ScHf4Zn5 (P4/mmm) / DFT-PBEsol / cell volume V (Z = 1): 173.9 Å³
BaMg (Fd-3m) / r²SCAN-L / unit cell volume (16 atoms): 571.2 Å³